Calculated properties

tetragonal TaV2C [P4/nmm] / isotropic Eliashberg theory in r2SCAN / superconducting critical temperature Tc (isotropic Migdal–Eliashberg, r2SCAN): 7.5 K
orthorhombic WCoB [Pnma] / isotropic Eliashberg theory in r2SCAN / superconducting critical temperature Tc (isotropic Migdal–Eliashberg, r2SCAN): 0.0 K
Y2IrGa [P21/m] / isotropic Eliashberg theory in r2SCAN / superconducting critical temperature Tc (isotropic Migdal–Eliashberg, r2SCAN): 2.5 K